Calculated properties

| Compound | Case | Functional | Remark | Shift of the electron barrier (doped less clean) [eV] |
|---|---|---|---|---|
| hydrogen on an interstitial interface site of a NiSi(001) film on Si(001) | areal density 1.12 × 10¹⁴ cm⁻² | hybrid DFT (HSE06) | an idealized interface; the same calculation in r2SCAN failed its lab check | -0.01 |
| S in place of Ge at the interface of Al(001) on Ge(001) | 1.55×10¹⁴ per cm² | DFT (r2SCAN) | another sort of site lies lower; an idealized interface; this method failed its lab check | -0.08 |
| substitutional Co on the Ni site at the NiSi2(111)/Si(111) interface, type B orientation | areal density 0.49 × 10¹⁴ cm⁻² | DFT (r2SCAN) | the Fermi level reaches a band edge; an idealized interface; this method failed its lab check | 0.02 |